At the r²SCANh level, Bi3InSi6O18 in P3 shows a unit cell volume (28 atoms) of 374.1 Å³.
At the GGA-PBEsol level, tetragonal O6PtSr2Te in I4/m shows a unit cell volume of 276.2 Å³ and a number of atoms in the cell of 20.
At the GGA-PBEsol level, rhombohedral AuSn2 in R-3m shows a unit cell volume (hexagonal axes) of 223.3 Å³, a number of formula units Z of 3 and a volume per atom of 24.81 Å³.
At the HSE level, rhombohedral MgP2Rb4 in R-3m shows a unit cell volume (hexagonal axes) of 866.4 Å³ and a number of formula units Z of 3.
At the MACE-MPA-0 (machine-learned potential) level, tetragonal BiCsO2 in P4mm shows a unit cell volume (4 atoms) of 98.66 Å³.
According to r²SCAN+rVV10, hexagonal MoO4W in P-6m2 has a unit cell volume of 67.61 Å³ and a number of formula units Z of 1.
At the BLYP level, tetragonal Cd2GaLiO4 in I-42m shows a unit cell volume of 237.2 Å³ and a number of formula units Z of 2.
At the r²SCAN level, La2Al3I12Br3 in R32 shows a unit cell volume (hexagonal axes, 60 atoms) of 4088 Å³ and a volume per atom of 68.13 Å³.